First-principles data

Sn2S3Se (Pm) was studied in MACE-MPA-0+D3(BJ) (machine-learned potential), where its volume of the conventional unit cell equals 138.2 Å³, its number of atoms in the cell equals 6 and its volume per atom equals 23.03 Å³. Within r2SCAN, Hf2N2Po (P63/mmc) is found to have a unit-cell volume (Z = 2) of 169.9 Å³. Within HSEsol, RhIrLa (#74) is found to have a unit-cell volume of 217.7 Å³, a number of formula units Z of 4 and a volume per atom of 18.15 Å³. KIrS2 (P63/mmc) was studied in PET-OMat-S (machine-learned potential), where its volume of the unit cell equals 163.2 Å³ and its number of formula units Z equals 2. Sc2Sb2S3Te3 (#10) was studied in BEEF-vdW, where its unit cell volume equals 293.9 Å³, its number of formula units Z equals 1 and its volume per atom equals 29.39 Å³. Zn2MgF6 (#162) was studied in r2SCAN, where its volume of the conventional unit cell equals 99.76 Å³ and its number of formula units Z equals 1. ScAlN2 (R3m) was studied in TM, where its unit cell volume (hexagonal axes, 24 atoms) equals 298.1 Å³. RhCo2Zr3 (#123) was studied in r2SCAN, where its conventional cell volume (6 atoms) equals 101.6 Å³ and its volume per atom equals 16.94 Å³. Ag2SiTeO6 (#146) was studied in r2SCAN+D3(BJ)-ATM, where its unit cell volume (hexagonal axes) equals 365.3 Å³, its number of formula units Z equals 3 and its volume per atom equals 12.18 Å³. SrTaAsO6 (P312) was studied in PBE, where its cell volume V (Z = 1) equals 125.6 Å³. Within r2SCAN+D3(BJ), PtHf2S2Te4 (#8) is found to have a cell volume V (18 atoms) of 488.9 Å³ and a volume per atom of 27.16 Å³. TaSi5C6 (#156) was studied in GFN1-xTB (tight binding), where its conventional cell volume (Z = 1) equals 140.3 Å³. Cu4Sb (#87) was studied in PBEsol, where its unit cell volume (Z = 2) equals 135.3 Å³ and its volume per atom equals 13.53 Å³. WRb2OCl5 (#107) was studied in r2SCAN, where its conventional cell volume (Z = 2) equals 487.2 Å³. Within HSE06, SrTa2O6 (strontium metatantalate) (#123) is found to have a unit cell volume of 122.8 Å³ and a number of formula units Z of 1. Within r2SCAN+rVV10, MoSnN2 (#194) is found to have a unit cell volume of 101.4 Å³, a number of formula units Z of 2 and a volume per atom of 12.67 Å³. Within r2SCAN, Zn4Ca3 (#71) is found to have a cell volume (14 atoms) of 339.8 Å³ and a volume per atom of 24.27 Å³. SnPb2MgSe4 (#12) was studied in HSE06, where its unit-cell volume equals 427.1 Å³ and its number of formula units Z equals 2. Within GAM, ordered Zr2Sn0.5Ge0.5 (#74) is found to have a unit-cell volume (24 atoms) of 518.9 Å³. Within r2SCAN, Sc3N2 (#164) is found to have a conventional cell volume (5 atoms) of 70.72 Å³. Within PET-OMat-S (machine-learned potential), Zr2Y4CN5 (#12) is found to have a cell volume (Z = 2) of 335.6 Å³. MoCr (#227) was studied in OFR2, where its conventional cell volume (16 atoms) equals 214.0 Å³. K2CoCr4O14·2H2O (P-1) was studied in r2SCAN+U, where its unit-cell volume (Z = 1) equals 361.8 Å³. MgKI3 (#176) was studied in r2SCAN+rVV10, where its unit cell volume equals 383.1 Å³, its number of formula units Z equals 2 and its volume per atom equals 38.31 Å³.